Simulation summary

[Boltzmann equation in r2SCAN+U] BMnO3 (C2/c) (remark: without scattering by spins): ratio of the lattice thermal conductivity in r2SCAN+U at 300 K in the best direction to that in the worst = 2.62, lattice thermal conductivity in r2SCAN+U at 300 K in the worst direction = 7.98 W/(m K), mean lattice thermal conductivity at 300 K by the Boltzmann equation in r2SCAN+U = 15.49 W/(m K)